r2SCAN meta-GGA run on K2LaClF4 (P4/mmm) finished: density = 3.43 g/cc
r2SCAN meta-GGA run on CsRb2LuF6 (P21/c) finished: density = 4.55 g/cc, ΔE vs. competing phases = 20 meV per atom, cohesive energy (E_coh) = 4.71 eV atom⁻¹
r2SCAN+rVV10 run on BiCdSe2Br (Pnma) finished: density = 6.86 g/cc, ΔE vs. competing phases = -10 meV per atom, cohesive energy (E_coh) = 2.84 eV atom⁻¹
DFT (PBEsol) run on half-Heusler TiCoSb, (001)-plane biaxial strain: +2.4% finished: density = 7.460 g/cc, mean nearest-neighbour distance = 2.548 angstrom, d_min(Sb–first shell) = 2.548 angstrom, maximum first-shell bond length around antimony = 2.548 angstrom, ε⊥ (normal to the (001) plane) = -1.428 %
r2SCAN+rVV10 run on BiCuSe2 (Pnma) finished: density = 7.28 g/cc, ΔE vs. competing phases = 26 meV per atom, cohesive energy (E_coh) = 3.33 eV atom⁻¹
r2SCAN+U run on NiMn2(BO3)2 (Pnnm) finished: density = 4.26 g/cc
r2SCAN+U run on A-site-ordered perovskite LaCu3Fe4O12 finished: density = 6.05 g/cc, ΔE vs. competing phases = -3 meV per atom
DFT (PBEsol) run on ordered Ba0.5Ca0.5Ge2 (P6/mmm) finished: density = 5.22 g/cc, electronic DOS g(EF) = 0.44 per eV per atom
r2SCAN meta-GGA run on TmIr3B2 (P6/mmm) finished: density = 16.08 g/cc, ΔE vs. competing phases = 0 meV per atom, electronic DOS g(EF) = 0.30 per eV per atom
r2SCAN+rVV10 run on Cs2Au3 (Immm) finished: density = 9.29 g/cc, ΔE vs. competing phases = -16 meV per atom, cohesive energy (E_coh) = 2.91 eV atom⁻¹, electronic DOS g(EF) = 0.20 per eV per atom
r2SCAN meta-GGA run on Co(OH)2 (P-3m1) finished: density = 3.86 g/cc, ΔE vs. competing phases = 50 meV per atom, cohesive energy (E_coh) = 4.07 eV atom⁻¹; vs expt.: density 3.81 g/cm³ (β, C6 type)
r2SCAN meta-GGA run on Nb3N2 (P63/mmc), spin-paired calculation finished: density = 8.21 g/cc, cohesive energy (E_coh) = 6.78 eV atom⁻¹, electronic DOS g(EF) = 0.567 per eV per atom
r2SCAN meta-GGA run on Zr6Ni7Be16 (Fm-3m) finished: density = 5.52 g/cc, ΔE vs. competing phases = 10 meV per atom, cohesive energy (E_coh) = 4.77 eV atom⁻¹, electronic DOS g(EF) = 0.22 per eV per atom
DFT (PBEsol) run on LaMg3Zn2 (P6/mmm) finished: density = 4.33 g/cc, electronic DOS g(EF) = 0.49 per eV per atom
r2SCAN+rVV10 run on LiAuPo (P63/mmc) finished: density = 9.13 g/cc, ΔE vs. competing phases = 202 meV per atom, cohesive energy (E_coh) = 2.92 eV atom⁻¹, electronic DOS g(EF) = 0.05 per eV per atom
r2SCAN+rVV10 run on BaMg2PbSn (P4/nmm) finished: density = 5.76 g/cc, ΔE vs. competing phases = -7 meV per atom, cohesive energy (E_coh) = 3.05 eV atom⁻¹, electronic DOS g(EF) = 0.22 per eV per atom
r2SCAN+rVV10 run on KIrTe2 (R-3m) finished: density = 7.31 g/cc, cohesive energy (E_coh) = 4.00 eV atom⁻¹
r2SCAN+rVV10 run on RbMgSF (Cmcm) finished: density = 2.96 g/cc, ΔE vs. competing phases = 86 meV per atom, cohesive energy (E_coh) = 3.98 eV atom⁻¹
r2SCAN+rVV10 run on BaZrCl6 (R-3) finished: density = 3.09 g/cc, ΔE vs. competing phases = 41 meV per atom, cohesive energy (E_coh) = 4.47 eV atom⁻¹; vs expt.: BaZrCl6 (phase not stated): density 3.15 g/cm³ (298 K)
r2SCAN meta-GGA run on Li2Co2SnS5 (C2) finished: density = 3.35 g/cc, ΔE vs. competing phases = 22 meV per atom, cohesive energy (E_coh) = 3.88 eV atom⁻¹
r2SCAN meta-GGA run on AcRu3Si2 (P6/mmm) finished: density = 9.47 g/cc, ΔE vs. competing phases = 95 meV per atom, cohesive energy (E_coh) = 5.94 eV atom⁻¹, electronic DOS g(EF) = 0.25 per eV per atom
r2SCAN+rVV10 run on ordered K0.5Na0.5AuO2 (C2/m) finished: density = 7.44 g/cc, ΔE vs. competing phases = 25 meV per atom, cohesive energy (E_coh) = 3.54 eV atom⁻¹
r2SCAN meta-GGA run on Be11Al2C7 (R3m) finished: density = 2.60 g/cc, ΔE vs. competing phases = 43 meV per atom, cohesive energy (E_coh) = 5.35 eV atom⁻¹
DFT (PBE) run on Cu2B3S4 (P-3m1) finished: density = 3.51 g/cc, ΔE vs. competing phases = 135 meV per atom, cohesive energy (E_coh) = 4.41 eV atom⁻¹
r2SCAN+rVV10 run on ThZrBi (I4/mmm) finished: density = 10.52 g/cc, ΔE vs. competing phases = 10 meV per atom, cohesive energy (E_coh) = 5.49 eV atom⁻¹, electronic DOS g(EF) = 0.73 per eV per atom
r2SCAN meta-GGA run on TbNi2Si2 (I4/mmm) finished: density = 7.45 g/cc, ΔE vs. competing phases = -58 meV per atom, electronic DOS g(EF) = 0.59 per eV per atom
r2SCAN+rVV10 run on GeH3F (Cmc21) finished: density = 2.45 g/cc, ΔE vs. competing phases = 90 meV per atom, cohesive energy (E_coh) = 2.97 eV atom⁻¹
r2SCAN+rVV10 run on TlAuCl2 (I4/mcm) finished: density = 7.31 g/cc, cohesive energy (E_coh) = 2.96 eV atom⁻¹
r2SCAN meta-GGA run on Th3P4-type U3As4 finished: density = 10.56 g/cc, ΔE vs. competing phases = -23 meV per atom, cohesive energy (E_coh) = 5.06 eV atom⁻¹, electronic DOS g(EF) = 0.45 per eV per atom
r2SCAN meta-GGA run on MgMn2As2 (P-3m1) finished: density = 4.84 g/cc, cohesive energy (E_coh) = 3.33 eV atom⁻¹
rev-vdW-DF2 run on Bi2OS2 (P4/nmm) finished: density = 7.51 g/cc, ΔE vs. competing phases = -7 meV per atom
r2SCAN meta-GGA run on La6RuSi3 (Immm) finished: density = 6.09 g/cc, cohesive energy (E_coh) = 4.96 eV atom⁻¹, electronic DOS g(EF) = 0.75 per eV per atom